[r²SCAN] Ca3Pt2Ga9 (Immm): energy above the convex hull = 35 meV/atom, E_coh = 3.72 eV/atom, density of states at the Fermi energy = 0.31 per eV per atom, band value of the electronic specific heat coefficient = 10.4 mJ/(mol K²), ρ = 7.20 g/cm3, spin-orbit-corrected formation energy per atom = -0.632 eV/atom
[r2SCAN+rVV10] rhombohedral SrYBi2 (R-3m): energy above the convex hull = 94 meV/atom, E_coh = 3.83 eV/atom, density of states at the Fermi energy = 0.59 per eV per atom, band value of the electronic specific heat coefficient = 5.56 mJ/(mol K²), ρ = 7.09 g/cm3, spin-orbit-corrected formation energy per atom = -1.027 eV/atom
[r²SCAN] FePd14Au (Amm2): energy above the convex hull = 35 meV/atom, E_coh = 4.13 eV/atom, density of states at the Fermi energy = 1.02 per eV per atom, band value of the electronic specific heat coefficient = 38.4 mJ/(mol K²), ρ = 12.06 g/cm3, spin-orbit-corrected formation energy per atom = -0.040 eV/atom
[r²SCAN] monoclinic Co5Pt7 (Cm): energy above the convex hull = 44 meV/atom, E_coh = 5.38 eV/atom, density of states at the Fermi energy = 0.61 per eV per atom, band value of the electronic specific heat coefficient = 17.4 mJ/(mol K²), ρ = 16.7 g/cm3, spin-orbit-corrected formation energy per atom = -0.089 eV/atom
[r²SCAN] hexagonal Hf3NiCu2Al3 (P-62m): energy above the convex hull = 0.0 meV/atom, E_coh = 5.25 eV/atom, density of states at the Fermi energy = 0.39 per eV per atom, band value of the electronic specific heat coefficient = 8.19 mJ/(mol K²), ρ = 9.36 g/cm3, spin-orbit-corrected formation energy per atom = -0.545 eV/atom
[r²SCAN] trigonal Ti6Sn2O (P-3m1): energy above the convex hull = 0.0 meV/atom, E_coh = 5.11 eV/atom, density of states at the Fermi energy = 0.75 per eV per atom, band value of the electronic specific heat coefficient = 15.84 mJ/(mol K²), ρ = 6.20 g/cm3, spin-orbit-corrected formation energy per atom = -0.943 eV/atom
[r²SCAN] orthorhombic LaZn7Al5 (Imm2): energy above the convex hull = 66 meV/atom, E_coh = 2.64 eV/atom, density of states at the Fermi energy = 0.33 per eV per atom, band value of the electronic specific heat coefficient = 10.1 mJ/(mol K²), ρ = 5.55 g/cm3
[r²SCAN] orthorhombic ScMn5Pt6 (Cmmm): energy above the convex hull = 21 meV/atom, E_coh = 5.36 eV/atom, density of states at the Fermi energy = 0.25 per eV per atom, band value of the electronic specific heat coefficient = 7.1 mJ/(mol K²), ρ = 13.6 g/cm3, spin-orbit-corrected formation energy per atom = -0.813 eV/atom
[r²SCAN] monoclinic Ca3Pu2MoN6 (C2/m): energy above the convex hull = 74 meV/atom, E_coh = 5.18 eV/atom, density of states at the Fermi energy = 0.28 per eV per atom, band value of the electronic specific heat coefficient = 8.0 mJ/(mol K²), ρ = 7.90 g/cm3, spin-orbit-corrected formation energy per atom = -1.278 eV/atom
[r²SCAN] tetragonal Nb3As2 (P4/m): energy above the convex hull = 27 meV/atom, E_coh = 5.68 eV/atom, density of states at the Fermi energy = 0.55 per eV per atom, band value of the electronic specific heat coefficient = 6.45 mJ/(mol K²), ρ = 8.25 g/cm3
[r²SCAN] γ′-Fe3NiN: energy above the convex hull = 57 meV/atom, E_coh = 4.74 eV/atom, density of states at the Fermi energy = 0.73 per eV per atom, band value of the electronic specific heat coefficient = 8.55 mJ/(mol K²), ρ = 7.47 g/cm3
[r²SCAN] hexagonal Ba4Pt9In13 (P-6m2): energy above the convex hull = 0.0 meV/atom, E_coh = 4.24 eV/atom, density of states at the Fermi energy = 0.43 per eV per atom, band value of the electronic specific heat coefficient = 26.5 mJ/(mol K²), ρ = 10.33 g/cm3, spin-orbit-corrected formation energy per atom = -0.742 eV/atom
[r²SCAN] SrAg4In6 (P-6m2): energy above the convex hull = 25 meV/atom, E_coh = 2.72 eV/atom, density of states at the Fermi energy = 0.38 per eV per atom, band value of the electronic specific heat coefficient = 9.9 mJ/(mol K²), ρ = 7.77 g/cm3
[r2SCAN+rVV10] orthorhombic BeZrTe (Cmmm): energy above the convex hull = 37 meV/atom, E_coh = 4.86 eV/atom, density of states at the Fermi energy = 0.26 per eV per atom, band value of the electronic specific heat coefficient = 1.83 mJ/(mol K²), ρ = 5.65 g/cm3, spin-orbit-corrected formation energy per atom = -0.729 eV/atom
[r²SCAN] CaLaBiFeO6 (Pc): energy above the convex hull = 93 meV/atom, E_coh = 5.32 eV/atom, density of states at the Fermi energy = 0.07 per eV per atom, band value of the electronic specific heat coefficient = 1.6 mJ/(mol K²), ρ = 6.71 g/cm3, spin-orbit-corrected formation energy per atom = -2.276 eV/atom
[r²SCAN] tetragonal Rh2HfGa (I4/mmm): energy above the convex hull = 0.0 meV/atom, E_coh = 6.00 eV/atom, density of states at the Fermi energy = 0.24 per eV per atom, band value of the electronic specific heat coefficient = 2.24 mJ/(mol K²), ρ = 12.33 g/cm3, spin-orbit-corrected formation energy per atom = -0.981 eV/atom
[r²SCAN] rhombohedral Na4Np3ZrS8 (R-3m): energy above the convex hull = 23 meV/atom, E_coh = 4.78 eV/atom, density of states at the Fermi energy = 0.17 per eV per atom, band value of the electronic specific heat coefficient = 6.4 mJ/(mol K²), ρ = 5.21 g/cm3, spin-orbit-corrected formation energy per atom = -1.827 eV/atom
[r²SCAN] monoclinic Ti3Pd4Cu2 (C2/c): energy above the convex hull = 54 meV/atom, E_coh = 4.72 eV/atom, density of states at the Fermi energy = 0.52 per eV per atom, band value of the electronic specific heat coefficient = 11.07 mJ/(mol K²), ρ = 8.86 g/cm3
[r2SCAN+rVV10] orthorhombic La4SbAs2S (Imma): energy above the convex hull = 34 meV/atom, E_coh = 5.52 eV/atom, density of states at the Fermi energy = 0.29 per eV per atom, band value of the electronic specific heat coefficient = 5.52 mJ/(mol K²), ρ = 5.99 g/cm3, spin-orbit-corrected formation energy per atom = -1.907 eV/atom
[r²SCAN] tetragonal BaMg2GeSi (I4mm): energy above the convex hull = 3 meV/atom, E_coh = 3.28 eV/atom, density of states at the Fermi energy = 0.16 per eV per atom, band value of the electronic specific heat coefficient = 1.90 mJ/(mol K²), ρ = 3.92 g/cm3
[r²SCAN] orthorhombic Rh4InAs3 (Imm2): energy above the convex hull = 0.0 meV/atom, E_coh = 4.64 eV/atom, density of states at the Fermi energy = 0.24 per eV per atom, band value of the electronic specific heat coefficient = 4.48 mJ/(mol K²), ρ = 9.50 g/cm3
[r²SCAN] orthorhombic ordered Ba0.5Sr0.5Sn (Pmc21): energy above the convex hull = 27 meV/atom, E_coh = 3.38 eV/atom, density of states at the Fermi energy = 0.34 per eV per atom, band value of the electronic specific heat coefficient = 1.62 mJ/(mol K²), ρ = 5.15 g/cm3, spin-orbit-corrected formation energy per atom = -0.795 eV/atom
[r2SCAN+rVV10] rhombohedral Th8Co3IrSe4 (R-3m): energy above the convex hull = 35 meV/atom, E_coh = 6.34 eV/atom, density of states at the Fermi energy = 0.81 per eV per atom, band value of the electronic specific heat coefficient = 30.4 mJ/(mol K²), ρ = 10.3 g/cm3, spin-orbit-corrected formation energy per atom = -1.083 eV/atom
[r²SCAN] tetragonal Ni5Pt4 (I4/mmm): energy above the convex hull = 57 meV/atom, E_coh = 5.17 eV/atom, density of states at the Fermi energy = 1.02 per eV per atom, band value of the electronic specific heat coefficient = 21.69 mJ/(mol K²), ρ = 15.3 g/cm3, spin-orbit-corrected formation energy per atom = -0.060 eV/atom
[r²SCAN] cubic ZrPd3 (Pm-3m): energy above the convex hull = 27 meV/atom, E_coh = 5.32 eV/atom, density of states at the Fermi energy = 0.25 per eV per atom, band value of the electronic specific heat coefficient = 2.32 mJ/(mol K²), ρ = 10.66 g/cm3
[r²SCAN] Ba2ScPt7As3 (I-4m2): energy above the convex hull = 31 meV/atom, E_coh = 5.29 eV/atom, density of states at the Fermi energy = 0.38 per eV per atom, band value of the electronic specific heat coefficient = 11.7 mJ/(mol K²), ρ = 12.3 g/cm3, spin-orbit-corrected formation energy per atom = -0.912 eV/atom
[r²SCAN] hexagonal CaPd12 (P6/mmm): energy above the convex hull = 95 meV/atom, E_coh = 4.03 eV/atom, density of states at the Fermi energy = 1.24 per eV per atom, band value of the electronic specific heat coefficient = 37.8 mJ/(mol K²), ρ = 10.23 g/cm3
[r²SCAN] orthorhombic BaNi2Al3 (Cmcm): energy above the convex hull = 42 meV/atom, E_coh = 4.18 eV/atom, density of states at the Fermi energy = 0.45 per eV per atom, band value of the electronic specific heat coefficient = 6.30 mJ/(mol K²), ρ = 5.16 g/cm3
[r²SCAN] tetragonal La2Mg17Ru4 (I-42m): energy above the convex hull = 10 meV/atom, E_coh = 2.82 eV/atom, density of states at the Fermi energy = 0.49 per eV per atom, band value of the electronic specific heat coefficient = 26.4 mJ/(mol K²), ρ = 3.69 g/cm3
[r²SCAN] LaAgSn2 (Cmcm): energy above the convex hull = 51 meV/atom, E_coh = 3.86 eV/atom, density of states at the Fermi energy = 0.33 per eV per atom, band value of the electronic specific heat coefficient = 3.16 mJ/(mol K²), ρ = 7.52 g/cm3, spin-orbit-corrected formation energy per atom = -0.534 eV/atom
[r²SCAN] SrIn (I4/mmm): energy above the convex hull = 0.0 meV/atom, E_coh = 2.66 eV/atom, density of states at the Fermi energy = 0.47 per eV per atom, band value of the electronic specific heat coefficient = 2.22 mJ/(mol K²), ρ = 5.10 g/cm3
[r²SCAN] orthorhombic Zr2Au3Al4 (Cmce): energy above the convex hull = 5 meV/atom, E_coh = 4.62 eV/atom, density of states at the Fermi energy = 0.29 per eV per atom, band value of the electronic specific heat coefficient = 6.12 mJ/(mol K²), ρ = 9.25 g/cm3, spin-orbit-corrected formation energy per atom = -0.645 eV/atom